DFT results

r2SCAN meta-GGA predicts that trigonal K<sub>3</sub>CdCr<sub>2</sub>Cl<sub>9</sub> [P-3m1, trigonal] has a Curie temperature of 370 K, a mean field temperature of 618 K, a Curie Weiss temperature of 618 K and a magnon bandwidth of 151 meV.
r2SCAN+U gives CaLaTi2O6 [Pc] a Curie temperature of 15 K, a mean field temperature of 21 K, a Curie Weiss temperature of 21 K, a magnon bandwidth of 20 meV, a spin wave stiffness of 46 meV Å² and an exchange stiffness of 0.16 pJ/m.
r2SCAN meta-GGA gives tetragonal HfFeGe [P4/nmm, tetragonal] a Curie temperature of 951 K, a mean field temperature of 1720 K, a Curie Weiss temperature of 1720 K and a magnon bandwidth of 704 meV.
r2SCAN+U+rVV10 gives monoclinic KLiMoCl<sub>6</sub> [Cc, monoclinic] a Curie temperature of 4.9 K, a mean field temperature of 8.6 K, a Curie Weiss temperature of 8.6 K, a magnon bandwidth of 4.9 meV, a spin wave stiffness of 9.3 meV Å² and an exchange stiffness of 0.03 pJ/m.